DFT results

r2SCAN meta-GGA predicts that a (11-20)-oriented surface of Pd<sub>2</sub>Co<sub>5</sub>Fe [#156] (thickness t = 5.1 Å) has a magnetic moment per atom of 1.68 μB/atom. r2SCAN+rVV10 gives Bi<sub>7</sub>CoSc [#12] (remark: the magnetic order is undecided) a magnetic moment per atom of 0.14 μB/atom.